[r2SCAN+rVV10] Sr3P2 (Ia-3), at 300 K: median v_g of heat-carrying phonons = 2.0 km s⁻¹
[r2SCAN+U] LiMnPO4 (Cmcm): Curie–Weiss temperature = -70 K; vs lab value: LiMnPO4 (orthorhombic, Pnma): Curie-Weiss temperature = -80 K
[r²SCAN] V2Mn3Al (Cmmm): single-crystal elastic constant C44 = 108 GPa, single-crystal elastic constant C55 = 110 GPa, single-crystal elastic constant C66 = 58.4 GPa
[Boltzmann equation in PET-MAD, on a structure that the potential relaxed and DFT didn't] CuGeAsTe (Pca2_1), temperature: 300 (remark: without scattering by electrons): MLIP-BTE κ_l ∥ b at 300 K = 5.86 W m-1 K-1, c-axis phonon thermal conductivity κ_ph at T = 300 K (Boltzmann transport equation, MLFF) = 6.88 W m-1 K-1
[HSE06] monoclinic ZrO2 (P2_1/c), (Si(Zr) + V(Zr)) complex (remark: the host may rearrange around Si_Zr–v_Zr(0); Si_Zr–v_Zr(-4) may not be converged): (0/4-) transition level above the valence band = 1.69 eV, (0/4-) transition level below the conduction band = 3.52 eV
[r²SCAN] Zr9Zn4O3 (P6_3/mmc): modulus of rigidity (G) = 68.6 GPa, modulus of elasticity = 176 GPa, Poisson's ratio ν = 0.28, calculated density = 7.09 g/cm³, modulus of hydrostatic compression = 135 GPa, universal anisotropy index A^U = 0.06
[r2SCAN+D4] Ge3AsP2 (C2/m): magnetization M = 0.00 μB/atom
[r²SCAN] LaWBO6 (P21), (001) surface: surface energy σ = 0.67 J/m2
[r2SCAN+rVV10] P213 CoSi(100) on Pbam PbZrO3(001) (remark: this method failed a lab check: work of separation): separation work = 2.14 J/m2
[PBEsol+DMFT] RuFeCoGa (F-43m): largest long-lived d-shell local moment in the paramagnetic state = 2.619 μB, highest instantaneous on-site magnetic moment of the d electrons = 2.830 μB
[HSE06] Ca6HfO8 (Fm-3m), V(O), Wyckoff 24e, x = 0.22, y = 0, z = 0 (remark: further charges may be stable): (2+/+) double donor level above the valence band = 2.82 eV, (2+/+) double donor level below the conduction band = 3.02 eV, (+/0) donor level above the valence band = 4.21 eV, (+/0) donor level below the conduction band = 1.64 eV
[HSE06] Ba3Sb2O(110) surface (Pbam), outermost layer Ba, subsurface O, from the bulk band edges: VBM depth below vacuum = 3.64 eV
[HSE06 with r2SCAN's spin-orbit shift] Bi2Te3 on ZrNCl: calculated band gap E_g of the bottom layer = 2.88 eV
[r²SCAN] CsRbHgF6 (P3m1): E_hull = 2 meV/atom, cohesive energy of the solid = 2.81 eV per atom, calculated density = 5.35 g/cm³, formation energy per atom including spin-orbit coupling = -2.028 eV per atom
[r2SCAN+U] BaV3O8(100) surface (P2_1/m), outermost layer 2 O, subsurface O: sphere-integrated magnetic moment of the topmost vanadium atoms = 0.01 μB
[r²SCAN] FePt2Zn (Pmmm): single-crystal elastic constant C11 = 377 GPa, single-crystal elastic constant C12 = 165 GPa, single-crystal elastic constant C13 = 103 GPa, single-crystal elastic constant C22 = 282 GPa, single-crystal elastic constant C23 = 168 GPa, single-crystal elastic constant C33 = 344 GPa